[r²SCAN+U+rVV10] RbLiMnBr4 (space group P21/m): electron DOS mass m_de = 0.51 m_e, conduction band effective density of states N_c at 300 K = 9e+18 cm^-3, energy of the next same-spin conduction band above the lowest conduction band = 0.16 eV, effective mass of holes = 1.6 m_e, hole density-of-states effective mass = 3.8 m_e, effective valence band density of states (300 K) = 1.9e+20 cm^-3
[DFT-r2SCAN] Bi2Ga4O9 (space group Pbam): shear modulus μ = 57 GPa, Young's modulus = 145 GPa
[DFT-r2SCAN] RbCrSe2 (space group R3m), 600 K: κ_L along a = 2.5 W m⁻¹ K⁻¹, lattice thermal conductivity along [010] = 2.5 W m⁻¹ K⁻¹, phonon thermal conductivity parallel to c = 1.2 W m⁻¹ K⁻¹
[DFT-r2SCAN] LaAlS3 (space group P2_1/c): r2SCAN band gap without spin-orbit coupling = 2.09 eV
[DFT-r2SCAN] Sr2Cu4AsP3 (space group P-4m2): imaginary part of the interband dielectric function at 0.5 eV = 36, imaginary part of the interband dielectric function at 0.75 eV = 20, imaginary part of the interband dielectric function at 1 eV = 14, imaginary part of the interband dielectric function at 1.25 eV = 6.3, imaginary part of the interband dielectric function at 1.5 eV = 4.4, imaginary part of the interband dielectric function at 2 eV = 3.7
[DFT (LDA)] In2B4As3N3 (space group P3m1): volume = 11.9 Å^3/atom
[r²SCAN+rVV10] CuRuBr6 (space group C2/m): formation energy from the elements = -0.37 eV per atom
[r²SCAN shifted to the HSE06 gap] TlCoNbS3 (space group P2_1/m): long-wavelength limit of the optical refractive index n_∞ = 3.63, high-frequency dielectric constant ε_∞ = 13.2, real refractive index (589 nm) = 3.67, birefringence Δn at long wavelengths = 0.672, birefringence Δn at 589 nm = 0.777, absorption threshold for vertical transitions at α = 1 μm⁻¹ = 1.02 eV
[DFT-r2SCAN] Mg8Zn (space group I4/mmm): Zn 3d partial density of states at the Fermi level per eV per Zn atom = 0.005
[PET-OMat-S (machine-learned potential)] In4PAs2Sb (space group P-42m), As_P[0] defect, 32-site supercell, all Δμ = 0 relative to the elemental phases: defect formation energy = -0.09 eV
[DFT-r2SCAN] NbN0.5S0.5 (space group P-6m2), random alloy: average nearest-neighbor distance d(Nb–N) = 2.33 Å, average nearest-neighbor distance d(Nb–S) = 2.46 Å
[HSE06 + spin-orbit coupling] Ba2HfSe2S2 (space group I4/mmm), hole-type charge carriers: Seebeck coefficient S at T = 600 K and doping concentration 1e+18 cm⁻³ = 638 μV/K, Seebeck coefficient S at T = 600 K and doping concentration 1e+19 cm⁻³ = 442 μV/K, Seebeck coefficient S at T = 600 K and doping concentration 1e+20 cm⁻³ = 263 μV/K, Seebeck coefficient S at T = 600 K and doping concentration 1e+21 cm⁻³ = 121 μV/K
[r²SCAN+rVV10] FrK5I6 (space group C2/m): convex hull distance ΔE_hull = 23 meV/atom, ρ_calc = 3.56 g/cm^3, E_form (SOC) = -1.665 eV per atom
[DFT-HSE06] Rh2CuPb (space group Fm-3m): lowest zone-center optical phonon frequency (negative if imaginary) = 160.8 cm-1
[DFT-r2SCAN] VW2Ge3Si3 (space group I4mm): formation energy from the elements = -0.12 eV per atom
[DFT-r2SCAN] BaGaB4O8(OH)·H2O (space group P-1): size of the Ga NMR quadrupolar coupling C_Q = 9.14 MHz, highest zero-field quadrupole resonance frequency of the Ga nuclei = 4.69 MHz